Within DFT-r2SCAN, Zn2Ho in Imma, orthorhombic is found to have a states at the Fermi level per eV per atom of its element (Ho 5d) of 1.00 and a states at the Fermi level per eV per atom of its element (Zn 3d) of 0.012.
Within DFT-r2SCAN, AgMg2Nd in Fm-3m, cubic is found to have a volume of 23 Å³/atom.
Within BEEF-vdW, a neutral Sc vacancy in CaSc2SiN4 in Cmcm (48-atom cell, from the pure elements) (remark: doubtful: it includes the strain energy of another functional's geometry) is found to have a formation energy of 9.3 eV.
ZnCd3S3Te in Pm, monoclinic was studied in r2SCAN+rVV10, where its volume equals 26 Å³/atom.
Within DFT-r2SCAN, Sn2Te5 in C2/m is found to have a shear modulus of 16 GPa and a Young's modulus of 41 GPa.
Within DFT-r2SCAN, MoTi2C3 in Pnma, orthorhombic is found to have an electrons per atom (filled shells, Ti 3d) of 2.7, a band centre from the Fermi level (filled shells, Ti 3d) of -3.85 eV, an electrons per atom (filled shells, Mo 4d) of 4.8, an electrons per atom (filled shells, C 2p) of 3.3 and a band centre from the Fermi level (filled shells, C 2p) of -4.16 eV.
KNbO3 in Pm-3m was studied in DFT-r2SCAN, where its magnetic moment equals 0.0 μB/atom.
GaRh5Ca2B2 in P4/mbm, tetragonal was studied in DFT-r2SCAN, where its unscreened plasma energy of free electrons equals 3.66 eV, its least unscreened plasma energy over polarisations equals 3.36 eV, its lowest plasmon equals 13.17 eV, its sunlight absorbed by an opaque piece equals 47 %, its daylight through a 10 nm film equals 31 % and its width of hyperbolic range equals 0.00 eV.
Mo6Ti27CsC30O6 in P-31m, trigonal was studied in DFT-r2SCAN, where its volume equals 11 Å³/atom.
Within r2SCAN+rVV10, Fm-3m TiN(100) on P42/mnm ZnF2(100) is found to have a shortest distance across of 2.03 Å and an interface dipole of -1.54 eV.
Within DFT-r2SCAN, SnScCuS4 in Imma, orthorhombic is found to have a rms displacement at 298 K (Sn, a) of 0.097 Å, a rms displacement at 298 K (Sn, b) of 0.084 Å, a rms displacement at 298 K (Sn, c) of 0.091 Å, a rms displacement at 298 K (S, a) of 0.089 Å, a rms displacement at 298 K (S, b) of 0.086 Å and a rms displacement at 298 K (S, c) of 0.090 Å.
GaTlCl3F3 in P1, triclinic was studied in DFT-r2SCAN, where its electron effective mass equals 0.67 m_e.
Within DFT-r2SCAN, Ga2CuSc3 in P4/mmm, tetragonal is found to have a formation energy of -0.5 eV/atom.
NpBiF in C2/m, monoclinic was studied in DFT-r2SCAN, where its states at Fermi level with spin-orbit coupling equals 0.06 per eV per atom.
Hg3Se2S in Cc, monoclinic was studied in r2SCAN with spin–orbit coupling (remark: The undoped crystal's own electrons and holes change the coefficient by 10 μV/K or more up to 10¹⁹ per cm³ at 300 K, up to 10²⁰ at 600 K and up to 10²⁰ at 900 K, and the second set's often at heavier doping and lower temperature too. Those values, of which some even have their sign reversed, hang on the gap, and on giving electrons and holes the same relaxation time. r2SCAN can close a real gap. HSE06 gives these bands no gap), where its undoped Seebeck coefficient (third, 300 K) equals -59 μV/K, its undoped Seebeck coefficient (third, 600 K) equals -46 μV/K and its undoped Seebeck coefficient (third, 900 K) equals -37 μV/K.
Within r2SCAN+rVV10, SnTl2NaCl5 in Cmc21, orthorhombic is found to have a formation energy of -1.4 eV/atom.
Within r2SCAN+rVV10, KC4O3SF9 in P-1 is found to have a layer spacing in the crystal of 16.52 Å and a shortest contact between layers of 2.83 Å.
Within r2SCAN+U, Ce2Cs5Cl12 in C2/m, monoclinic is found to have a plasma frequency of 0.04 eV, a rms Fermi velocity of 0.05 ×10⁵ m/s, a lowest plasma frequency of 0.02 eV, a highest plasma frequency of 0.06 eV, a resistivity times mean free path along best axis of 684 ×10⁻¹⁶ Ω m² and a spin polarisation of current of 100 %.
Y-site La in Y2Te3 in R-3m, rhombohedral (in the growth limit that most favours this defect) was studied in r2SCAN+rVV10 with HSE06 band edges, where its formation energy with Fermi level in mid gap equals 0.97 eV.
RhWTi2 in P4/mmm, tetragonal was studied in DFT-r2SCAN, where its resistivity times mean free path, ρλ (along c) equals 14.87 10⁻¹⁶ Ω m².
Within r2SCAN+rVV10, Au2La2Sb in P4/mbm, tetragonal is found to have a computed band gap of 0.0 eV.
SrB2S3O13 in Pnma, orthorhombic was studied in r2SCAN shifted to the HSE06 gap, where its onset of direct absorption at 1 per μm equals 9.45 eV, its computed onset above band gap equals 0.87 eV, its onset of direct absorption at 10 per μm equals 9.73 eV, its direct absorption at 589 nm equals 0.00 per μm and its efficiency of an ideal solar cell 0.5 μm thick by direct absorption equals 0.0 %.
Within DFT-r2SCAN, In3Sc6CdMg2 in C2/m, monoclinic ((100) plane strained biaxially by -1.2%) is found to have a volume of 22 Å³/atom.
ReSr2LiN4(10-1) in P21/m, monoclinic (terminated by Li over Sr, from the bulk band edges) was studied in DFT-r2SCAN, where its surface ionization energy equals 3.1 eV.
Within r2SCAN+rVV10, BaIrCl6 in C2/c is found to have a volume of 26 Å³/atom.
Within DFT-r2SCAN, Zn2RhMg8 in C2/m, monoclinic is found to have a mean Bader basin volume (Mg) of 8.0 Å³, a mean Bader basin volume (Rh) of 57.8 Å³ and a mean Bader basin volume (Zn) of 44.2 Å³.
Mg5Se3Te2 in Imm2, orthorhombic was studied in DFT-HSE06, where its lowest optical phonon at the zone centre (negative if imaginary) equals 45.06 cm⁻¹.
AlW5 in P4/mmm, tetragonal was studied in DFT-PBEsol, where its lowest optical phonon at the zone centre (negative if imaginary) equals 71.08 cm⁻¹.
Within DFT-r2SCAN, In2Ag8Cu in C2/m, monoclinic is found to have a computed band gap of 0.0 eV.
Within DFT (LDA), Ni5PdFe2 in Pmmm, orthorhombic is found to have a magnetic moment of 1.2 μB/atom.
YPu4O10 in I4/m was studied in DFT-r2SCAN, where its computed whole band gap of the insulating spin equals 3.35 eV.
Within r2SCAN shifted to the HSE06 gap, Zn2Ba2B6O13 in P-1, triclinic is found to have a refractive index at 589 nm (at 23° from c) of 1.62, a refractive index at 589 nm (at 49° from b) of 1.69 and a refractive index at 589 nm (at 22° from a) of 1.69.